Simulation summary

With r2SCAN meta-GGA, we obtain for Mn2SiSe4 (Pnma) an electrons per atom (filled shells, Mn 3d) of 5.3, a band centre from the valence band top (filled shells, Mn 3d) of -3.28 eV, an electrons per atom (filled shells, Si 3p) of 2.3, an electrons per atom (filled shells, Se 4p) of 4.8 and a band centre from the valence band top (filled shells, Se 4p) of -3.32 eV.
With r2SCAN+rVV10, we obtain for orthorhombic molybdenum ditelluride a colour CIELAB (L*) of 71, a colour CIELAB (a*) of -1, a colour CIELAB (b*) of -3 and a colour CIELAB (C*) of 3.
With r2SCAN+rVV10, we obtain for RhTe6V2 (C2/m) a sizes of spin moments (with spin-orbit coupling, V) of 1.55 μB.
With r2SCAN meta-GGA, we obtain for Cu2Pd6Zn (Fmmm) a resistivity times mean free path along worst axis of 12.1 ×10⁻¹⁶ Ω m².
Calculations on CuO8W2Y (P2/c) with r2SCAN meta-GGA yield an elastic constant (C11) of 235 GPa, an elastic constant (C12) of 70.1 GPa, an elastic constant (C13) of 109 GPa, an elastic constant (C22) of 114 GPa, an elastic constant (C23) of 72.7 GPa and an elastic constant (C33) of 205 GPa.
Calculations on CaCoLaRh (Amm2) with DFT (PBEsol) yield a lowest optical phonon at the zone centre (negative if imaginary) of 63.10 cm⁻¹.
With HSE06+D3(BJ), we obtain for Mo2S6W (P-6m2) a calculated band gap of 1.44 eV.
With r2SCAN meta-GGA, we obtain for half-Heusler CoGeV an electron Frohlich coupling of 0.184, an electron polaron binding of 8.6 meV, an electron polaron mass of 0.47 m_e, a hole Frohlich coupling of 0.315, a hole polaron binding of 15 meV and a hole polaron mass of 1.6 m_e.
With r2SCAN meta-GGA, we obtain for Au6GeZn2 (C2/m) an energy of formation of -0.04 eV per atom.
Calculations on CuIrMn2Pd2 (P4/mmm) with r2SCAN meta-GGA yield a largest atomic moment of 3.88 μB, a magnetisation of 0.00 T, a size of the spin polarisation at Fermi level of 0.00 % and a lead of parallel spins over the best other order of -216 meV per magnetic atom.
Calculations on Br8CeKPb2 (P2/m) with HSE06 hybrid DFT yield a sizes of the largest moments within atomic spheres (Ce) of 0.99 μB.
With HSE06 hybrid DFT, we obtain for B2 cesium bromide (-2.4% biaxial strain in the (110) plane) (remark: doubtful) a hole mass (harmonic mean over directions) of 1.195 m_e.
Calculations on Pb4S3Se2Sn (I4/mmm) (-2% uniaxial strain along [110]) with N12 yield a volume of 26.5 Å³ per atom.
With r2SCAN meta-GGA, we obtain for Mg3Rh2Si3 (Pnma) a volume of 16.6 Å³ per atom.
Calculations on Co4FeNi4 (I4/mmm) with r2SCAN meta-GGA yield a unscreened plasma energy of free electrons of 6.51 eV, a least unscreened plasma energy over polarisations of 6.44 eV, a lowest plasmon of 11.79 eV, a plasmonic quality −ε1/ε2 at 633 nm of 0.43, a sunlight absorbed by an opaque piece of 30 % and a daylight through a 10 nm film of 19 %.
Calculations on Hf3N8NbSc4 (R-3m) with r2SCAN meta-GGA yield an elastic constant (C11) of 491 GPa, an elastic constant (C12) of 121 GPa, an elastic constant (C13) of 135 GPa, an elastic constant (C33) of 477 GPa, an elastic constant (C44) of 191 GPa and an elastic constant (C14) of -15.8 GPa.
Calculations on ZrIrPt2 (P4/mmm) with r2SCAN meta-GGA yield a volume of 15.9 Å³ per atom.
With r2SCAN+rVV10 shifted to the HSE06 gap, we obtain for TlBaVS4 (P21/m) a calculated onset above band gap of 0.21 eV, an onset of direct absorption at 10 per μm of 2.87 eV, a direct absorption at 589 nm of 0.00 per μm and an efficiency of an ideal solar cell 0.5 μm thick by direct absorption of 9.0 %.
Calculations on β-lead dioxide (P42/mnm) with HSE06 + spin-orbit coupling yield a undoped Seebeck coefficient (a, 300 K) of -25 μV/K, a undoped Seebeck coefficient (a, 600 K) of -4 μV/K, a undoped Seebeck coefficient (a, 900 K) of -2 μV/K, a undoped Seebeck coefficient (c, 300 K) of -115 μV/K, a undoped Seebeck coefficient (c, 600 K) of -86 μV/K and a undoped Seebeck coefficient (c, 900 K) of -76 μV/K.
With r2SCAN + spin-orbit coupling, we obtain for Y3AlSe6 (Cmc21) a valence spin splitting of 0.00 meV, a valence spin splitting coefficient α of 0.07 eV Å and a conduction spin splitting of 0.00 meV.
With r2SCAN+U shifted to the HSE06 gap, we obtain for GaMnMoO6 (P42nm) a refractive index at long wavelengths of 2.75, an electronic permittivity of 7.59, a refractive index at 589 nm of 3.27, a birefringence at long wavelengths of 0.214, a birefringence at 589 nm of 0.244 and an onset of direct absorption at 1 per μm of 1.57 eV.
Calculations on Sr2SnSi (Amm2) with r2SCAN meta-GGA yield a permittivity at 633 nm (ε1) of 16 and a permittivity at 633 nm (ε2) of 9.8.
With PET-OMAD-S (machine-learned potential), we obtain for B4C4CaSr (P4/mcc) an energy of formation of -0.33 eV per atom.
Calculations on Fe3N8W4 (C2/m) with r2SCAN meta-GGA yield a plasma frequency of 2.29 eV, a rms Fermi velocity of 2.76 ×10⁵ m/s, a resistivity times mean free path of 29.0 ×10⁻¹⁶ Ω m², a lowest plasma frequency of 1.02 eV, a highest plasma frequency of 2.93 eV and a resistivity times mean free path along best axis of 19.2 ×10⁻¹⁶ Ω m².